{"formula": "orthorhombic AlFe₂Hf₂", "sg": "Cmmm", "xc": "r²SCAN+SOC", "magnetocrystalline anisotropy constant [MJ/m³]": 2.58, "magnetocrystalline energy [meV per magnetic atom]": 0.67, "anisotropy field [T]": 14, "hardness parameter κ": 3.95, "theoretical maximum energy product [kJ/m³]": 41, "spin magnetisation [T]": 0.46}